Computed values

- tetragonal NaLaSe4 (P4/nbm, No. 125): AMSET without the carriers' screening of phonons (r2SCAN's bands fitted to HSE06's, with spin-orbit coupling) AMSET thermopower at n = 10¹⁹ cm⁻³ and T = 600 K -526 uV/K, Fröhlich scattering rate for electrons in the pristine material at 600 K 225.5 per ps